Calculated properties

Crystal  Space group  Method  X-ray absorption cross section at the first maximum of the oxygen K edge in the full-core-hole approximation [Mb]  O K-edge first-peak energy with a full core hole [eV]  O K-edge E_0 (first inflection, FCH) [eV]  Photon energy of the most intense O 1s NEXAFS resonance with a full core hole [eV]
NiSeO4  Cmcm  r2SCAN, with a whole hole  1.554  531.81  531.3  531.8